Simulation summary

When ZnAl₄ON₄ (R3m) (temperature: 300, grain: 20) is calculated with Boltzmann equation in PET-MAD, on a structure that the potential relaxed and DFT didn't, the orientationally averaged lattice thermal conductivity κ_lat with grain-boundary scattering (d = 20 nm, T = 300 K, ML potential, BTE) is 17.54 W/m·K.